Simulation summary

DFT-LDA run on NaScS2O8 (P-3m1) finished: unit cell volume (12 atoms) = 147.9 Å³
r2SCAN meta-GGA run on LaCu4Si2 (Cmmm) finished: unit cell volume (Z = 2) = 217.0 Å³
r2SCAN meta-GGA run on Ti5TaPd8 (P4/mmm) finished: unit cell volume (Z = 1) = 217.8 Å³
r2SCAN meta-GGA run on θ-copper dialuminide finished: unit cell volume (Z = 4) = 172.8 Å³, volume per atom = 14.40 Å³
r2SCAN+D3(BJ)-ATM run on InAl6P7 (Imm2) finished: unit cell volume (28 atoms) = 587.9 Å³, volume per atom = 21.00 Å³
r2SCAN meta-GGA run on CaBi2S4 (C2/m) finished: unit cell volume (14 atoms) = 400.2 Å³, volume per atom = 28.58 Å³
HSE06 hybrid DFT run on La2Ta2(PO4)4(SO4)(SeO4) (P1) finished: unit cell volume = 546.0 Å³, number of atoms in the cell = 34
SevenNet-l3i5 (machine-learned potential) run on TiTaNb2 (Pmmm) finished: unit cell volume = 71.86 Å³, number of formula units Z = 1, volume per atom = 17.96 Å³
r2SCAN+U+rVV10 run on Fe14O21·3H2O (C2) finished: unit cell volume (Z = 2) = 821.0 Å³
PET-OMat-S+D3(BJ) (machine-learned potential) run on lithium tetrachlorogallate (C2/m) finished: unit cell volume (Z = 2) = 252.3 Å³, volume per atom = 21.02 Å³
r2SCAN meta-GGA run on TiRhAl5 (P4/mmm) finished: unit cell volume = 111.6 Å³, number of formula units Z = 1
DFT (PBEsol) run on KLaHfNbO6 (F-43m) finished: unit cell volume = 531.5 Å³, number of atoms in the cell = 40, volume per atom = 13.29 Å³
r2SCAN meta-GGA run on UNi5Al2 (I4/mmm) (remark: doubtful) finished: unit cell volume = 207.3 Å³, number of formula units Z = 2
r2SCAN meta-GGA run on SrCaRhAgN (Pmmm) finished: unit cell volume (Z = 1) = 103.5 Å³
DFT (PBE) run on silicon finished: unit cell volume (8 atoms) = 163.7 Å³
PET-MAD-S 1.6 (machine-learned potential) run on Zn2SeTe (P3m1) finished: unit cell volume = 102.5 Å³, number of formula units Z = 1, volume per atom = 25.63 Å³